DFT results

scheelite-type zirconium germanate by HSE06 hybrid DFT => electron complexity factor (HSE06) 5.7, HSE06 electron effective mass along the lightest direction 0.82 mₑ, HSE06 electron effective mass along the heaviest direction 3.45 mₑ, smallest HSE06 direct gap between the first and second conduction bands near the band edge 0.42 eV, assured HSE06 conduction-band complexity factor 5.7, assured electron density-of-states effective mass (HSE06) 3.51 mₑ
orthorhombic Cu1 La2 S5 Ti1 (Cmc2_1), evaluated at temperature T = 600 K by r2SCAN meta-GGA => intragrain lattice thermal conductivity along a for a grain size of 100 nm 1.7 W/m·K, intragrain lattice thermal conductivity along b for a grain size of 100 nm 0.89 W/m·K, κL along c in a single 100 nm grain 0.96 W/m·K
InSn (P-6m2), (11-20) surface, 4.9 Å film by GGA-PBEsol => average nearest-neighbor distance ⟨dNN⟩ 3.087 angstrom, slab thickness d between the centres of the outermost atoms 3.286 angstrom, shortest nearest-neighbor distance 3.019 angstrom
InV3O8 (P1) by r²SCAN+U and HSE06 => longitudinal e_max 1.50 C/m2, maximum longitudinal piezoelectric strain coefficient 13.1 pC/N, maximum piezoelectric strain constant in shear 19.6 pC/N, hydrostatic charge coefficient dh (absolute value) 3.2 pC/N, maximum longitudinal piezoelectric voltage coefficient 71.4 mV m/N, maximum thickness-mode electromechanical coupling coefficient k_t² 6.7 %
trigonal potassium lanthanum hexacyanoferrate(II) (P-31c), electrons by r²SCAN + spin-orbit coupling (remark: The electrons are so heavy that they may hop rather than move in bands, which the calculation assumes) => thermoelectric power at 600 K and a carrier density of 1e+18 cm⁻³ -880 μV/K, thermoelectric power at 600 K and a carrier density of 1e+19 cm⁻³ -682 μV/K, thermoelectric power at 600 K and a carrier density of 1e+20 cm⁻³ -484 μV/K, thermoelectric power at 600 K and a carrier density of 1e+21 cm⁻³ -283 μV/K
cubic Fe3 V1 (Pm-3m), +1% axial strain in the [111] direction by r²SCAN-L (remark: doubtful) => magnetic moment 1.19 μB/atom
ScSbSe3 (P21/m), -2% uniaxial strain along [100] by r²SCAN+D3(BJ) => theoretical Eg^dir 1.077 eV
tetragonal Al1 Fe1 Si1 (I4mm), neutral iron antisite on the silicon site (Fe_Si), 27-atom host supercell by r2SCAN meta-GGA => near-Fermi-level density of states (DOS, window half-width ≈ 0.4 eV) 0.215 states/eV per atom, near-EF spin polarization -3.49 %, cell spin magnetic moment 11.01 μ_B, largest atomic spin magnetic moment 2.637 μ_B
honeycomb lithium iridate by GGA-PBE => enthalpy of formation -1.40 eV per atom
C5H5ON3 (P-1) by r²SCAN+rVV10 => effective hole mass along a direction 3 degrees from the crystallographic b axis 0.99 mₑ, hole effective mass along a direction 14° from [10−1] 4.6 mₑ
Ta9NbO25 (I-4) by r2SCAN meta-GGA (remark: signs depend on the cell's orientation) => electro-optic tensor element r41 0.53 pm/V, electro-optic tensor element r63 0.35 pm/V, electro-optic tensor element r13 -0.12 pm/V, electro-optic tensor element r51 0.05 pm/V
tetragonal cerium(IV) germanate (I4_1/amd) by r2SCAN meta-GGA => magnetic moment 0.00 μB/atom
cubic Mg1 S2 (Pa-3), electrons by r²SCAN + spin-orbit coupling => thermoelectric power at 300 K and a carrier density of 1e+18 cm⁻³ -664 μV/K, thermoelectric power at 300 K and a carrier density of 1e+19 cm⁻³ -466 μV/K, thermoelectric power at 300 K and a carrier density of 1e+20 cm⁻³ -272 μV/K, thermoelectric power at 300 K and a carrier density of 1e+21 cm⁻³ -107 μV/K
orthorhombic Co3 Ni2 Pt3 (Immm) by r2SCAN meta-GGA => absolute value of the spin moment μS at the Co site (SOC included) 2.12 μ_B, absolute value of the spin moment μS at the Ni site (SOC included) 0.88 μ_B, absolute value of the spin moment μS at the Pt site (SOC included) 0.37 μ_B, net μ_spin (SOC) 8.66 μB per formula unit
hexagonal N2 V1 W1 (P-62m) by HSE06 hybrid DFT => theoretical E_gap 0.00 eV
monoclinic Ge1 Si2 Te3 Y6 (C2/m) by r²SCAN+rVV10 => mean interband ε″ (800–2500 nm) 13
Ag5Se2Cl (C2/m), +2.4% biaxial strain in the (001) plane by GGA-PBEsol (remark: doubtful: it relaxed to a cell whose proportions differ from the given one's by over 8%) => V/N 20.4 Å3/atom
tetragonal Al1 Cu1 In4 S8 (P-42m) by TASK => theoretical Eg^dir 1.443 eV
MgGa2SiAs4 (I-42m), at 300 K by r2SCAN meta-GGA => third- to second-order force ratio F3/F2 in percent at classical thermal displacements 17, percent 4-phonon contribution to τ⁻¹ of heat-carrying phonons 9, coherences' conductivity κC as a percentage of total lattice thermal conductivity 0.00
mullite-type LaMn2O5 by r²SCAN+U => electron density-of-states effective mass 5.2 mₑ, effective density of states in the conduction band at 300 K 2.9e+20 cm^-3, energy offset of the next same-spin conduction band 0.00 eV, hole mass 8.7 mₑ, mh* (DOS) 8.1 mₑ, NV (300 K) 5.8e+20 cm^-3
hexagonal La5 Sc1 (P-62m) by r2SCAN meta-GGA => worst-axis ρ0λ 21.7 ×10⁻¹⁶ Ω m²
rhombohedral Sr1 Te2 Y1 (R-3m) by r²SCAN+rVV10 => CIELAB lightness 41, CIE 1976 a* coordinate 1, b* value -15, chroma (C*ab) 16
orthorhombic Ir3 Si5 Zr2 (Ibam) by r2SCAN meta-GGA => real relative permittivity (n² − k²) at 633 nm 12, absorptive part ε2 of the complex permittivity for 633 nm light 19
orthorhombic K2 Ni1 Sb2 (Cmcm) by r²SCAN+rVV10 shifted to the HSE06 gap => static refractive index n(0) 3.08, high-frequency relative permittivity 9.51, n(589 nm) 3.31, optical birefringence (λ → ∞) 0.678, birefringence at 589 nm 2.050, lowest photon energy with direct absorption coefficient α_dir ≥ 1 μm⁻¹ 1.58 eV